Computed values

Q: What does r2SCAN give for Ti₂CuSn intermetallic [I4/mmm, #139]?
A: The unit cell volume is 266.1 Å³ and the number of atoms in the cell is 16.

Q: What does r2SCAN+rVV10 give for jadeite (NaAlSi₂O₆) [C2/c, #15]?
A: The unit cell volume (40 atoms) is 398.0 Å³.

Q: What does MACE-MPA-0 (machine-learned potential) give for IrGaGe₂ (iridium gallium germanide) [Cmcm, #63]?
A: The unit-cell volume (16 atoms) is 268.2 Å³.

Q: What does PBE give for CoPdGeSi [P2₁, #4]?
A: The cell volume V (Z = 2) is 111.0 Å³.

Q: What does MACE-MPA-0 (machine-learned potential) give for Sr₄Pb₄S₄Te₃Se [R3m, #160]?
A: The volume of the conventional unit cell (hexagonal axes) is 1510 Å³ and the number of atoms in the cell is 48.

Q: What does HSEsol+SOC give for Ba₃N (barium nitride) [Cmme, #67]?
A: The volume of the conventional unit cell (Z = 4) is 671.2 Å³.

Task: estimate the PBE result for MnPtP (manganese platinum phosphide) [F4̄3m, #216].
Answer: unit-cell volume 202.2 Å³, number of formula units Z 4 and volume per atom 16.85 Å³

Q: What does LDA give for ordered PbSe₀.₅Te₀.₅ [C2/m, #12]?
A: The volume of the unit cell is 471.3 Å³ and the number of atoms in the cell is 16.

Task: estimate the r2SCAN result for LaRh12B6 [R-3m].
Answer: unit-cell volume (hexagonal axes, 57 atoms) 719.3 Å³ and volume per atom 12.62 Å³

Q: What does PBEsol give for NaSr2RbCl6 [R3]?
A: The volume of the conventional unit cell (hexagonal axes) is 940.1 Å³, the number of formula units Z is 3 and the volume per atom is 31.34 Å³.

Task: estimate the LDA result for Y₃AlN (yttrium aluminum nitride) [Pm3̄m, #221].
Answer: unit cell volume (5 atoms) 102.4 Å³

Q: What does r2SCAN+SOC give for Hf₅W intermetallic [Cmmm, #65]?
A: The cell volume V (12 atoms) is 253.2 Å³.